Formula	Functional	Long-wavelength limit of the optical refractive index n∞	High-frequency dielectric constant	Refractive index at 589 nm	Long-wavelength Δn	Birefringence at a wavelength of 589 nm	V-number
dolomite-type MgSn(BO3)2	r2SCAN shifted to the HSE06 gap	1.74	3.04	1.76	0.082	0.086	63